Computed values

Calculations on β-RuP4 [P-1] with r2SCAN + SOC (remark: The undoped crystal's own electrons and holes change the coefficient by 10 μV/K or more up to 10¹⁸ per cm³ at 900 K, and the second set's often at heavier doping and lower temperature too. Those values hang on the gap, and on giving electrons and holes the same relaxation time. r2SCAN usually makes a gap too narrow. HSE06 gives these bands a gap of 1.92 eV) yield an intrinsic conductivity normalised by the relaxation time τ at 900 K of 0.0042 ×10¹⁸ per Ω m s.

With HSE06 + SOC, we obtain for HgCdTe2 [I-42d] an intrinsic conductivity normalised by the relaxation time τ at 300 K of 0.00010 ×10¹⁸ per Ω m s, an intrinsic conductivity normalised by the relaxation time τ at 600 K of 0.028 ×10¹⁸ per Ω m s and an intrinsic conductivity normalised by the relaxation time τ at 900 K of 0.22 ×10¹⁸ per Ω m s.

With HSE06 + SOC, we obtain for Au1 Li1 Mg1 Sn1 [F-43m, #216] an intrinsic conductivity normalised by the relaxation time τ at 300 K of 300 ×10¹⁸ per Ω m s, an intrinsic conductivity normalised by the relaxation time τ at 600 K of 300 ×10¹⁸ per Ω m s and an intrinsic conductivity normalised by the relaxation time τ at 900 K of 300 ×10¹⁸ per Ω m s.